DFT results

According to r2SCAN+rVV10, harmonic, AuSbAs (space group P2_13) has an RMS displacement of Sb along one axis at 298 K (r2SCAN+rVV10) of 0.0934 Å.